Within r²SCAN, Ga2HfTaN5 in Pca21 is found to have a unit cell volume of 869.8 Å³, a number of formula units Z of 8 and a volume per atom of 12.08 Å³.
ScIn3N4 in Pm-3m was studied in SCAN, where its unit cell volume equals 98.53 Å³ and its number of formula units Z equals 1.
MgCd2Se2Te in Cm was studied in r²SCAN, where its unit cell volume (12 atoms) equals 363.2 Å³ and its volume per atom equals 30.27 Å³.
Be2SiS4 in I-4 was studied in r²SCAN, where its unit cell volume equals 236.9 Å³, its number of formula units Z equals 2 and its volume per atom equals 16.92 Å³.
Within r²SCAN, PdAl2 in I4/mmm is found to have a unit cell volume of 89.31 Å³, a number of atoms in the cell of 6 and a volume per atom of 14.88 Å³.
Within r²SCAN, perovskite SrRhO3 in Pnma is found to have a unit cell volume (20 atoms) of 242.8 Å³.
Within rev-vdW-DF2, lutetium oxychloride in C2/m is found to have a unit cell volume of 219.4 Å³ and a number of atoms in the cell of 12.
Within r2SCAN0, rhombohedral antimony in R-3m is found to have a unit cell volume (hexagonal axes, 6 atoms) of 189.2 Å³.
Within GGA-PBEsol, KMg4Bi3 in R-3m is found to have a unit cell volume (hexagonal axes, 24 atoms) of 760.6 Å³.
Ir3Ni in R-3m was studied in MACE-MPA-0 (machine-learned potential), where its unit cell volume (hexagonal axes, 12 atoms) equals 164.7 Å³.
Within r²SCAN, froodite (PdBi2) is found to have a unit cell volume of 308.0 Å³, a number of atoms in the cell of 12 and a volume per atom of 25.67 Å³.
CuPSe in Pnma was studied in PET-OMAD-S (machine-learned potential), where its unit cell volume equals 226.7 Å³, its number of formula units Z equals 4 and its volume per atom equals 18.89 Å³.